formula & symmetry & theory & result \\
\hline
C₁₂H₁₉NO₄ & P2₁, No. 4 & r²SCAN+rVV10 & elastic modulus c44 11.3 GPa; elastic modulus c55 8.8 GPa; elastic modulus c66 8.9 GPa; elastic modulus c15 2.0 GPa; elastic modulus c25 -0.5 GPa; elastic modulus c35 -2.8 GPa \\
Co₂Gd₂SrO₇ & P2₁, No. 4 & r²SCAN+U & elastic modulus c46 -0.1 GPa \\
Sr2AuGe2 & C2/m & r²SCAN & elastic modulus c46 -6.3 GPa \\
OsY₂B₆ & Pbam, No. 55 & r²SCAN & elastic modulus c11 468 GPa; elastic modulus c12 60.4 GPa; elastic modulus c13 109 GPa; elastic modulus c22 499 GPa; elastic modulus c23 92.5 GPa; elastic modulus c33 443 GPa \\